crystal  space group  case  method  remark  result
InGaS$_3$  Cmc2$_1$  antisite S on the In sublattice ($\mathrm{S_{In}}$)  HSE  -  (+/0) charge transition level above the VBM 0.73 eV; (+/0) charge transition level below the CBM 2.04 eV; (0/-) charge transition level above the VBM 1.24 eV; (0/-) charge transition level below the CBM 1.53 eV
BaPr$_2$Sc$_2$O$_7$  P4$_2$/mnm  Ba vacancy defect ($\mathrm{Vac_{Ba}}$)  HSE  further charges may be stable; 4f levels left out  (-/2-) charge transition level above the VBM 0.80 eV; (-/2-) charge transition level below the CBM 4.37 eV
Ca$_3$HfZr$_2$N$_6$  C2/m  Al dopant on a Hf site ($\mathrm{Al_{Hf}}$)  r2SCAN with HSE06 band edges  -  (3+/-) charge transition level above the VBM 0.24 eV; (3+/-) charge transition level below the CBM 1.17 eV
Sr4Ta2O9  P63/m  W on Ta's site  HSE  -  (+/0) charge transition level above the VBM 4.14 eV; (+/0) charge transition level below the CBM 1.75 eV; (0/-) charge transition level above the VBM 4.75 eV; (0/-) charge transition level below the CBM 1.14 eV
zinc-blende Si$_{0.5}$Ge$_{0.5}$  F$\bar{4}$3m  complex of a C dopant on a Si site and a Si vacancy defect ($\mathrm{C_{Si}}$–$\mathrm{Vac_{Si}}$), ordered alloy  HSE  C_Si–v_Si(-2) can rearrange into a lower defect; C_Si–v_Si can rearrange into a lower defect  (-/2-) charge transition level above the VBM 0.71 eV; (-/2-) charge transition level below the CBM 0.38 eV
Ba$_2$Zr$_7$O$_{16}$  R$\bar{3}$  Zr self-interstitial ($\mathrm{Zr_{i}}$)  r2SCAN with HSE06 band edges  further charges may be stable  (+/0) charge transition level above the VBM 4.58 eV; (+/0) charge transition level below the CBM 0.84 eV
Ca$_3$Si$_8$P$_{14}$  P2$_1$/c  H interstitial ($\mathrm{H_{i}}$)  DD-RSH-CAM  -  (+/-) charge transition level above the VBM 1.12 eV; (+/-) charge transition level below the CBM 0.43 eV
orthorhombic barium orthosilicate  Pnma  As dopant on a Si site ($\mathrm{As_{Si}}$)  r2SCAN with HSE06 band edges  -  (+/-) charge transition level above the VBM 4.08 eV; (+/-) charge transition level below the CBM 2.34 eV; (-/3-) charge transition level above the VBM 5.40 eV; (-/3-) charge transition level below the CBM 1.02 eV
orthorhombic dicalcium silicide  Pnma  La dopant on a Ca site ($\mathrm{La_{Ca}}$), Wyckoff position 4c at (0.02, 0.25, 0.18)  HSE  further charges may be stable  (+/0) charge transition level above the VBM 0.71 eV; (+/0) charge transition level below the CBM 0.00 eV
TbHo3S6  P21/m  Mg on Tb's site  HSE  4f levels left out  (+/-) charge transition level above the VBM 0.46 eV; (+/-) charge transition level below the CBM 1.44 eV
half-Heusler ZrNiSn  F-43m  In on Sn's site  HSE  -  (0/-) charge transition level above the VBM 0.03 eV; (0/-) charge transition level below the CBM 0.55 eV
C  Fd-3m  As on C's site next to O on C's site  HSE  -  (2+/+) charge transition level above the VBM 0.42 eV; (2+/+) charge transition level below the CBM 4.88 eV